First-principles data

crystal; symmetry; functional; result
CuPt-ordered In0.5Al0.5P; -; PET-OMat-S (machine-learned potential); "unit cell volume (hexagonal axes) 282.0 Å³; number of atoms in the cell 12"
rhombohedral Bi; R-3m; DFT-PBEsol; "unit cell volume (hexagonal axes) 206.5 Å³; number of atoms in the cell 6"
Ba3Ca3Mn2N8; P212121; DFT (r2SCAN); "unit cell volume 1066 Å³; number of formula units Z 4"
CuIn2AsSe2; I-4m2; r²SCAN-L; "unit cell volume (12 atoms) 314.3 Å³; volume per atom 26.20 Å³"
HfZrTi2Se8; Pm; DFT-PBE; "unit cell volume 267.9 Å³; number of atoms in the cell 12; volume per atom 22.32 Å³"
MoAs; I41md; SevenNet-0 (machine-learned potential); unit cell volume (8 atoms) 131.4 Å³
NaLi3InVO6; P1; DFT-PBEsol; "unit cell volume 146.2 Å³; number of formula units Z 1"
NiSO4·H2O; C2/c; r²SCAN+U; "unit cell volume 343.8 Å³; number of formula units Z 4"
Ga2SeS; Cm; HSE06+D3; "unit cell volume 197.6 Å³; number of formula units Z 2"
Y2ZrRh3; P-3m1; DFT (r2SCAN); unit cell volume (Z = 1) 115.1 Å³
SrLiAs; P-6m2; DFT (r2SCAN); "unit cell volume (3 atoms) 72.43 Å³; volume per atom 24.14 Å³"
RuPtAs; Fm-3m; r²SCAN+rVV10; "unit cell volume 1516 Å³; number of formula units Z 32; volume per atom 15.79 Å³"
CsDyCdSe3; Cmcm; rev-vdW-DF2; "unit cell volume 743.8 Å³; number of formula units Z 4; volume per atom 30.99 Å³"
C16H17CuNO4S; P-1; r²SCAN+rVV10; "unit cell volume (80 atoms) 778.4 Å³; volume per atom 9.730 Å³"
In2PbF4; I4/mmm; DFT (LDA); "unit cell volume 243.8 Å³; number of formula units Z 2"
delta-HfN; -; PET-OMAD-S (machine-learned potential); "unit cell volume 90.94 Å³; number of formula units Z 4; volume per atom 11.37 Å³"
KHBr2; I4/mcm; LAK; "unit cell volume 430.8 Å³; number of formula units Z 4"
Fr2MnV2O6Br2; Cmm2; r²SCAN+U; unit cell volume (26 atoms) 601.4 Å³
Sc6MoO12; R-3; DFT (r2SCAN); unit cell volume (hexagonal axes, Z = 3) 644.1 Å³
PbSnO3; P4mm; r²SCAN+rVV10; "unit cell volume 67.91 Å³; number of formula units Z 1"
In2TeSe; R3m; DFT (r2SCAN); "unit cell volume (hexagonal axes) 409.0 Å³; number of formula units Z 3; volume per atom 34.08 Å³"
CrNi9Ga2; P4/mmm; DFT (r2SCAN); "unit cell volume (Z = 1) 131.8 Å³; volume per atom 10.98 Å³"
Rb3KBa2Cu2; P-3m1; DFT (r2SCAN); "unit cell volume 933.4 Å³; number of formula units Z 2"
LiGaSe2; Pna21; vdW-DF2; "unit cell volume 408.5 Å³; number of atoms in the cell 16"